{"formula": "BaTa2O3(PO4)2", "sg": "R-3m, no. 166", "case": "holes in the valence band", "xc": "HSE06 + SOC", "highest power factor over relaxation time (300 K) [×10¹⁰ W/(m K² s)]": 33, "highest power factor over relaxation time (600 K) [×10¹⁰ W/(m K² s)]": 43, "highest power factor over relaxation time (900 K) [×10¹⁰ W/(m K² s)]": 46}
{"formula": "La2Cu2O2TeSe", "sg": "P4mm", "case": "electrons", "xc": "r2SCAN + SOC", "highest power factor over relaxation time (with a coefficient of at least 100 microvolt per K, 300 K) [×10¹⁰ W/(m K² s)]": 4.5, "highest power factor over relaxation time (with a coefficient of at least 100 microvolt per K, 600 K) [×10¹⁰ W/(m K² s)]": 15}